DFT results

We ran r²SCAN on RbNbB$_2$O$_6$ (Pmn2$_1$) (remark: signs depend on the cell's orientation) and found that its Pockels tensor component r$_{33}$ (electronic part) is -0.34 pm/V, its Pockels tensor component r$_{13}$ (electronic part) is 0.43 pm/V, its Pockels tensor component r$_{23}$ (electronic part) is 0.03 pm/V, its Pockels tensor component r$_{51}$ (electronic part) is 0.42 pm/V and its Pockels tensor component r$_{42}$ (electronic part) is 0.03 pm/V.
When Te$_2$SO$_7$ (Pmn2$_1$) is calculated with r2SCAN and r2SCAN+rVV10 (remark: signs depend on the cell's orientation), the Pockels tensor component r$_{33}$ (electronic part) is 2.15 pm/V, the Pockels tensor component r$_{23}$ (electronic part) is 1.21 pm/V, the Pockels tensor component r$_{13}$ (electronic part) is -0.37 pm/V, the Pockels tensor component r$_{42}$ (electronic part) is 1.16 pm/V and the Pockels tensor component r$_{51}$ (electronic part) is -0.38 pm/V.
When CaZn$_2$Ti$_2$O$_7$ (Imm2) is calculated with r²SCAN (remark: signs depend on the cell's orientation), the Pockels tensor component r$_{51}$ (electronic part) is 2.02 pm/V, the Pockels tensor component r$_{42}$ (electronic part) is 2.02 pm/V, the Pockels tensor component r$_{13}$ (electronic part) is 1.70 pm/V, the Pockels tensor component r$_{23}$ (electronic part) is 1.88 pm/V and the Pockels tensor component r$_{33}$ (electronic part) is -0.82 pm/V.
We ran r2SCAN and r2SCAN+rVV10 on CdZnSe$_2$ (I$\bar{4}$2d) (remark: signs depend on the cell's orientation) and found that its Pockels tensor component r$_{63}$ (electronic part) is -2.59 pm/V and its Pockels tensor component r$_{41}$ (electronic part) is -2.63 pm/V.
We ran r2SCAN and r2SCAN+rVV10 on WMo$_2$Se$_6$ (P3m1) (remark: signs depend on the cell's orientation) and found that its Pockels tensor component r$_{33}$ (electronic part) is 0.12 pm/V, its Pockels tensor component r$_{22}$ (electronic part) is 0.11 pm/V, its Pockels tensor component r$_{51}$ (electronic part) is -0.04 pm/V and its Pockels tensor component r$_{13}$ (electronic part) is -0.01 pm/V.
We ran r²SCAN on cadmium thiogallate (CdGa$_2$S$_4$) (remark: signs depend on the cell's orientation) and found that its Pockels tensor component r$_{41}$ (electronic part) is -2.27 pm/V, its Pockels tensor component r$_{63}$ (electronic part) is -2.26 pm/V, its Pockels tensor component r$_{13}$ (electronic part) is 0.35 pm/V and its Pockels tensor component r$_{51}$ (electronic part) is 0.35 pm/V.
We ran r²SCAN on Cu$_2$ZnSiSe$_2$S$_2$ (C2) (remark: signs depend on the cell's orientation) and found that its Pockels tensor component r$_{63}$ (electronic part) is 0.51 pm/V, its Pockels tensor component r$_{52}$ (electronic part) is 0.52 pm/V, its Pockels tensor component r$_{32}$ (electronic part) is 0.41 pm/V, its Pockels tensor component r$_{12}$ (electronic part) is -0.43 pm/V, its Pockels tensor component r$_{43}$ (electronic part) is 0.43 pm/V and its Pockels tensor component r$_{61}$ (electronic part) is -0.43 pm/V.
We ran r²SCAN on HgZnS2 (P-4m2) (remark: signs depend on the cell's orientation) and found that its Pockels tensor component r$_{51}$ (electronic part) is 3.06 pm/V and its Pockels tensor component r$_{13}$ (electronic part) is 3.07 pm/V.